DFT results

| Formula | Space group | Method | Result |
|---|---|---|---|
| OsPb2Na2O6 | C2/m | r2SCAN meta-GGA | E_hull 107 meV atom⁻¹; cohesive energy per atom 4.32 eV/atom; electronic DOS g(EF) 0.13 per eV per atom; unrenormalised electronic heat capacity coefficient 3.4 mJ/(mol K²); calculated density 7.13 g/cc; ΔHf (incl. SOC) -1.271 eV/atom |
| Zn6Au4Y | P-6m2 | r2SCAN meta-GGA | E_hull 14 meV atom⁻¹; cohesive energy per atom 2.81 eV/atom; electronic DOS g(EF) 0.37 per eV per atom; unrenormalised electronic heat capacity coefficient 9.6 mJ/(mol K²); calculated density 10.95 g/cc; ΔHf (incl. SOC) -0.404 eV/atom |
| RuV2 | C2/m | r2SCAN meta-GGA | E_hull 47 meV atom⁻¹; cohesive energy per atom 5.54 eV/atom; electronic DOS g(EF) 0.69 per eV per atom; unrenormalised electronic heat capacity coefficient 4.89 mJ/(mol K²); calculated density 8.50 g/cc |
| VPt | Pm-3m | PBEsol+DMFT | Sommerfeld coefficient γ 31.24 mJ/(mol K²) |
| Bi2Pd2Te | Cmc21 | r2SCAN meta-GGA | E_hull 88 meV atom⁻¹; cohesive energy per atom 3.25 eV/atom; electronic DOS g(EF) 0.39 per eV per atom; unrenormalised electronic heat capacity coefficient 4.60 mJ/(mol K²); calculated density 10.57 g/cc; ΔHf (incl. SOC) -0.206 eV/atom |
| Co3RhAl4 | P4/mmm | r2SCAN meta-GGA | E_hull 7 meV atom⁻¹; cohesive energy per atom 4.94 eV/atom; electronic DOS g(EF) 0.22 per eV per atom; unrenormalised electronic heat capacity coefficient 4.24 mJ/(mol K²); calculated density 6.79 g/cc |
| iridium(IV) selenide (IrSe2) | Pnma | r2SCAN meta-GGA | E_hull 33 meV atom⁻¹; cohesive energy per atom 4.44 eV/atom; electronic DOS g(EF) 0.25 per eV per atom; unrenormalised electronic heat capacity coefficient 1.77 mJ/(mol K²); calculated density 9.75 g/cc; ΔHf (incl. SOC) -0.380 eV/atom |
| Pd2YO4 | I41/a | r2SCAN meta-GGA | constant-volume heat capacity (Cv, 50 K) 20.3 J/(mol K); constant-volume heat capacity (Cv, 100 K) 55.3 J/(mol K); constant-volume heat capacity (Cv, 200 K) 106.4 J/(mol K); constant-volume heat capacity (Cv, 298 K) 135.1 J/(mol K); constant-volume heat capacity (Cv, 600 K) 162.4 J/(mol K); constant-volume heat capacity (Cv, 1000 K) 170.1 J/(mol K) |
| Rh3Tb2Ge5 | Ibam | r2SCAN meta-GGA | E_hull 0.0 meV atom⁻¹; electronic DOS g(EF) 0.46 per eV per atom; unrenormalised electronic heat capacity coefficient 10.8 mJ/(mol K²); calculated density 9.27 g/cc; net moment of the non-4f electrons 0.10 μB per formula unit |
| Sc5SiTe4 | I4/m | r2SCAN+rVV10, harmonic | maximum phonon frequency (r2SCAN) 381 cm^-1; S_vib(298 K, r2SCAN) 351 J/(mol K); softest unstable phonon frequency calculated with the r2SCAN functional (negative, or 0 if there is none) 0 cm^-1; one-dimensional root-mean-square displacement of tellurium at 0 K from r2SCAN 0.0375 Å; average vibrational frequency of Te (r2SCAN) 111 cm^-1; mean force constant of Te (r2SCAN) 108 N/m |
| FeRhSr2Ge2 | P-4m2 | PBEsol+DMFT | Sommerfeld coefficient γ 12.906 mJ/(mol K²) |
| Co10FeB3 | Fm-3m | r2SCAN meta-GGA | E_hull 71 meV atom⁻¹; cohesive energy per atom 5.12 eV/atom; electronic DOS g(EF) 0.95 per eV per atom; unrenormalised electronic heat capacity coefficient 31.2 mJ/(mol K²); calculated density 8.13 g/cc |